{"formula": "Mg3Cd2ZnSe6", "sg": "P3m1", "xc": "PBEsol", "volume of the unit cell [Å³]": 314.0, "number of atoms in the cell": 12, "volume per atom [Å³]": 26.17}
{"formula": "LiSnS3", "sg": "P4mm", "xc": "PBEsol", "volume of the conventional unit cell (5 atoms) [Å³]": 118.3, "volume per atom [Å³]": 23.66}
{"formula": "TiTa2W3N6", "sg": "P3m1", "xc": "PET-OMat-S (machine-learned potential)", "unit cell volume (12 atoms) [Å³]": 125.9, "volume per atom [Å³]": 10.49}
{"formula": "ZrGeSi2O8", "sg": "Cmm2", "xc": "RPBE", "unit cell volume (24 atoms) [Å³]": 238.4}
{"formula": "Cd3Hg2S5", "sg": "R3m", "xc": "HSE06", "cell volume V (hexagonal axes) [Å³]": 770.4, "number of formula units Z": 3, "volume per atom [Å³]": 25.68}
{"formula": "CdZnSnO4", "sg": "Pmma", "xc": "PBEsol", "unit-cell volume (14 atoms) [Å³]": 180.4}
{"formula": "La2Pd3IrGe4", "sg": "P4mm", "xc": "PET-MAD-S 1.6 (machine-learned potential)", "unit cell volume (10 atoms) [Å³]": 192.7}
{"formula": "CuHfO3", "sg": "P63mc", "xc": "r²SCAN+U", "unit-cell volume [Å³]": 115.1, "number of formula units Z": 2, "volume per atom [Å³]": 11.51}
{"formula": "Ba4Al5SiAsO12", "sg": "I-4", "xc": "r2SCAN", "unit cell volume (Z = 2) [Å³]": 857.4}
{"formula": "LuFCl2", "sg": "C2/c", "xc": "r²SCAN-L", "volume of the conventional unit cell [Å³]": 310.4, "number of atoms in the cell": 16}
{"formula": "La11Ni4Ge6", "sg": "C2/m", "xc": "r2SCAN", "cell volume V (Z = 2) [Å³]": 1110}
{"formula": "ScPtSi", "sg": "Pnma", "xc": "r2SCAN", "unit cell volume (12 atoms) [Å³]": 198.8, "volume per atom [Å³]": 16.57}
{"formula": "Cd2AsP", "sg": "Pca21", "xc": "HSE06", "unit cell volume [Å³]": 364.3, "number of formula units Z": 4}
{"formula": "LiBiGe3Te5", "sg": "Cm", "xc": "r2SCAN", "unit-cell volume (20 atoms) [Å³]": 577.6}
{"formula": "HfZrN2O", "sg": "I4mm", "xc": "LDA", "unit-cell volume (Z = 2) [Å³]": 168.5}
{"formula": "BaCdO2", "sg": "P3121", "xc": "r2SCAN", "unit-cell volume [Å³]": 235.2, "number of formula units Z": 3}
{"formula": "forsterite (magnesium orthosilicate)", "xc": "SevenNet-0 (machine-learned potential)", "volume of the unit cell (Z = 4) [Å³]": 300.0}
{"formula": "NiFeVO4", "sg": "P4122", "xc": "r²SCAN+U", "conventional cell volume [Å³]": 292.0, "number of formula units Z": 4}
{"formula": "CaO2 (calcium peroxide)", "sg": "I4/mmm", "xc": "LDA", "volume of the unit cell (Z = 2) [Å³]": 68.55, "volume per atom [Å³]": 11.42}
{"formula": "SnZnS2", "sg": "C2", "xc": "r2SCAN", "cell volume V [Å³]": 183.3, "number of atoms in the cell": 8}
{"formula": "Cd2AsI", "sg": "R-3m", "xc": "LDA", "conventional cell volume (hexagonal axes, 12 atoms) [Å³]": 305.3, "volume per atom [Å³]": 25.44}
{"formula": "MoReS4", "sg": "P-6m2", "xc": "rev-vdW-DF2", "unit cell volume [Å³]": 105.9, "number of atoms in the cell": 6}
{"formula": "SrGa4", "sg": "I4/mmm", "xc": "r2SCAN", "unit-cell volume [Å³]": 209.7, "number of atoms in the cell": 10}
{"formula": "AgGaAl5", "sg": "P4/mmm", "xc": "r2SCAN", "cell volume [Å³]": 122.5, "number of formula units Z": 1}